Simulation summary

According to r2SCAN, Ba2Mg6Sn3 (P-62m) has a main component V_zz of the EFG tensor at Ba of -2.19 ×10²¹ V/m², an EFG asymmetry parameter η at the Ba site of 0.00, a modulus of the barium nuclear quadrupole coupling e²Qq/h of 12.5 MHz, a maximum barium nuclear quadrupole resonance (NQR) frequency of 6.26 MHz, a main component V_zz of the EFG tensor at Sn of -6.95 ×10²¹ V/m² and an EFG asymmetry parameter η at the Sn site of 0.23. According to r2SCAN+rVV10, tin antimonide (I4mm) has a main component V_zz of the EFG tensor at Sn of -3.87 ×10²¹ V/m², an EFG asymmetry parameter η at the Sn site of 0.00, a main component V_zz of the EFG tensor at Sb of -8.81 ×10²¹ V/m², an EFG asymmetry parameter η at the Sb site of 0.00, a modulus of the antimony nuclear quadrupole coupling e²Qq/h of 116 MHz and a maximum antimony nuclear quadrupole resonance (NQR) frequency of 34.7 MHz.